Simulation summary

Task: estimate the r²SCAN result for Ni2Ga3 (#164).
Answer: B_0 144 GPa

Q: What does GGA-PBEsol give for gallium antimonide?
A: The B_0 is 52 GPa.
Experimentally, it has a bulk modulus of 57.92 GPa.

Q: What does PET-OMAD-S (machine-learned potential) give for InAl2As3 (P3m1)?
A: The B_0 is 62 GPa.

Q: What does PET-OMAD-S (machine-learned potential) give for TiRu (#166)?
A: The B_0 is 206 GPa.

Q: What does r2SCAN+rVV10 give for silver selenate (#70)?
A: The B_0 is 72 GPa.

Q: What does GGA-PBEsol give for TiRhCoAl (P4mm)?
A: The B_0 is 202 GPa.

Task: estimate the r2SCAN+rVV10 result for LaTiF7 (#59).
Answer: B_0 42 GPa

Task: estimate the r²SCAN result for MoAl5BC3 (#156) (no spin).
Answer: B_0 178 GPa

Task: estimate the r2SCAN+rVV10 result for sodium triborate (#56) (no spin).
Answer: B_0 84 GPa

Task: estimate the GGA-PBEsol result for cadmium telluride (+0.8% uniaxial strain along [110]).
Answer: B_0 41 GPa
Experimentally, unstrained CdTe (F-43m) has a bulk modulus of 42.1 GPa.

Task: estimate the r²SCAN result for KCd3InO5 (#10).
Answer: B_0 121 GPa

Q: What does r²SCAN give for digallium pentatelluride (#87) (no spin)?
A: The B_0 is 19 GPa.

Q: What does GGA-PBE give for BeB3 (#215) (no spin)?
A: The B_0 is 208 GPa.

Task: estimate the GGA-PBEsol result for zincblende zinc oxide.
Answer: B_0 147 GPa
In experiments on ZnO (P63mc), the bulk modulus is 139.9 GPa (ultrasonics).

Q: What does PET-OMAD-S (machine-learned potential) give for ordered In0.5Ga0.5N (#156)?
A: The B_0 is 150 GPa.

Q: What does GGA-PBE give for WBeB (#62)?
A: The B_0 is 263 GPa.